First-principles data

Calculations on La2(CN2)NBr [Cmmm] with DFT-r2SCAN yield an electron effective mass of 0.97 electron masses.

Calculations on Hf_i in Bi6HfO8(PO4)2 [No. 5] with r2SCAN with HSE06 band edges (remark: further charges may be stable) yield a transition level above valence band (+5/+4) of 0.70 eV, a transition level below conduction band (+5/+4) of 3.42 eV, a transition level above valence band (+4/+2) of 2.03 eV, a transition level below conduction band (+4/+2) of 2.08 eV, a transition level above valence band (+2/+1) of 3.65 eV and a transition level below conduction band (+2/+1) of 0.46 eV.

Calculations on AuInGa3 [P21/m] with DFT-r2SCAN yield an interband ε2 (0.5 eV) of 153, an interband ε2 (0.75 eV) of 107, an interband ε2 (1 eV) of 81, an interband ε2 (1.25 eV) of 61, an interband ε2 (1.5 eV) of 44 and an interband ε2 (2 eV) of 26.

With DFT-r2SCAN, we obtain for Sr5In2Ge [I4/mcm] an electrons outside the atoms per formula unit of 0.02.

Calculations on P_i in CuPt-ordered In0.5Ga0.5P (in the growth that favours it most) with r2SCAN with HSE06 band edges yield a formation energy with Fermi level at valence band top (charge +1) of 2.08 eV, a formation energy with Fermi level at valence band top (charge 0) of 2.66 eV and a formation energy with Fermi level at valence band top (charge -1) of 3.74 eV.

With r2SCAN+rVV10, we obtain for Pa2SCl8 [No. 12] a nearest neighbours (Pa–Cl) of 2.48 Å and a nearest neighbours (Pa–S) of 2.58 Å.

With DFT-r2SCAN, we obtain for La2Pd9Ga [No. 65] a permittivity at 633 nm (ε1) of -4.8 and a permittivity at 633 nm (ε2) of 24.

Calculations on Sc2IrSn [No. 123] with DFT-r2SCAN yield a states at the Fermi level per eV per atom of its element (Sc 3d) of 0.76, a states at the Fermi level per eV per atom of its element (Ir 5d) of 0.16, a states at the Fermi level per eV per atom of its element (Sn 5s) of 0.045 and a states at the Fermi level per eV per atom of its element (Sn 5p) of 0.25.

With DFT-PBEsol, we obtain for Ti3Au [No. 123] (+2% biaxial strain in the (001) plane, other dimensions held) a lowest optical phonon at the zone centre (negative if imaginary) of 97.66 cm⁻¹.

Calculations on NdCrAsO [No. 129] with DFT-r2SCAN yield a resistivity times mean free path along worst axis of 381 ×10⁻¹⁶ Ω m².

Calculations on Ba2SrPd4Sb3 [No. 115] with r2SCAN+rVV10 yield a unscreened plasma energy of free electrons of 2.92 eV, a least unscreened plasma energy over polarisations of 2.21 eV, a lowest plasmon of 11.93 eV, a sunlight absorbed by an opaque piece of 55 %, a daylight through a 10 nm film of 42 % and a width of hyperbolic range of 0.00 eV.

With DFT-HSE06, we obtain for C22H24O16Pr2 [P-1] (remark: 4f levels left out) a calculated least direct gap of 4.68 eV.

With DFT-r2SCAN, we obtain for Li6Tl3In [No. 11] a reflectance (450 nm) of 84 %, a reflectance (550 nm) of 83 %, a reflectance (633 nm) of 81 % and a reflectance (650 nm) of 81 %.

With r2SCAN+rVV10, we obtain for C6H6N4 [No. 14] a hole mass (along b) of 3.1 m_e, a hole mass (at 4° from c) of 4.5 m_e and a hole mass (at 4° from the normal to the bc plane) of 36 m_e.

Calculations on Y3Co2Ge3 [No. 63] with DFT-r2SCAN yield a mean Bader charge (Y) of 1.61 e, a mean Bader charge (Co) of -0.57 e and a mean Bader charge (Ge) of -1.23 e.

With r2SCAN+rVV10, we obtain for TlUH2Br8 [P-1] (remark: has imaginary modes) a most imaginary phonon frequency of -12 cm-1, a highest phonon frequency of 2348 cm-1 and a highest longitudinal phonon frequency at gamma of 2348 cm-1.

Calculations on GeNb4Se8 [P63/mmc] with DFT-r2SCAN yield a colour CIELAB (L*) of 68, a colour CIELAB (a*) of 0.00, a colour CIELAB (b*) of -5 and a colour CIELAB (C*) of 5.

Calculations on Ba2In3Sn [Pmm2] with DFT-r2SCAN yield a permittivity at 633 nm (ε1) of -3.0 and a permittivity at 633 nm (ε2) of 18.

Calculations on VMoTe4 [No. 187] with r2SCAN+rVV10 yield a sizes of spin moments (with spin-orbit coupling, V) of 1.19 μB and a net spin moment (with spin-orbit coupling) of 1.01 μB per formula unit.

Calculations on BaYCuTe2Se [No. 63] with r2SCAN and r2SCAN+rVV10 yield a highest polar longitudinal frequency of 214 cm-1.

Calculations on HfFePd6 [No. 123] (-1.6% biaxial strain in the (001) plane) with PET-OMat-S (machine-learned potential) yield a volume of 15.2 Å³ per atom.

Calculations on MgV5O12 [No. 1] with r2SCAN+U (remark: without LO-TO splitting) yield a highest zone-center phonon of 984 cm⁻¹.

Calculations on NiCr2GeO6 [No. 146] (at 600 K) with r2SCAN+U yield a median free path (heat carriers) of 40 nm, a median speed (heat carriers) of 4.3 km/s and a median lifetime (heat carriers) of 7.8 ps.

Calculations on Ir4Hg3Si [No. 139] with DFT-PBEsol (remark: without LO-TO splitting) yield a highest zone-center phonon of 236 cm⁻¹.

Calculations on Ba3Cu4Si2 [No. 12] with DFT-r2SCAN yield a resistivity times mean free path along worst axis of 71.0 ×10⁻¹⁶ Ω m².

Calculations on RhSn [No. 191] with DFT-r2SCAN yield a width of hyperbolic range of 0.91 eV and a mean interband ε2 from 800 to 2500 nm of 11.

With r2SCAN+rVV10 with HSE06 band edges, we obtain for K2SnCl6 (100) [Fm-3m] covered by TaC (100) [Fm-3m] (remark: this method failed a lab check: a barrier's change between two metals on one substrate) an electron barrier of 0.275 eV and a hole barrier of 3.42 eV.

Calculations on InPSe2S2 [No. 5] with r2SCAN+rVV10 and r2SCAN yield a strongest Raman line of 180 cm-1, a strongest Raman line percent of area of 37, a strongest Raman line efficiency of 3400 ×10⁻⁹ per cm per sr, a total Raman efficiency of 9100 ×10⁻⁹ per cm per sr and a mean electronic permittivity of 5.95.

Calculations on a dilute Ga solute in Fe2Al3Si3 [P21/c] with DFT-r2SCAN (remark: it replaces Si) yield a heat of solution at saturation of 0.26 eV and a change of volume of 2.9 Å³ per solute atom.

Calculations on InCr(BF4)F2 [No. 1] with r2SCAN+U yield an elastic constant (C45) of -1.9 GPa, an elastic constant (C46) of 0.1 GPa and an elastic constant (C56) of 1.7 GPa.

With r2SCAN + spin-orbit coupling, we obtain for electrons in Sr2VN3 [No. 15] a highest power factor over relaxation time (300 K) of 6.7 ×10¹⁰ W/(m K² s), a highest power factor over relaxation time (600 K) of 16 ×10¹⁰ W/(m K² s) and a highest power factor over relaxation time (900 K) of 23 ×10¹⁰ W/(m K² s).

Calculations on CsCN [No. 59] with r2SCAN+D3(BJ)-ATM (remark: without LO-TO splitting) yield a highest zone-center phonon of 2139 cm⁻¹.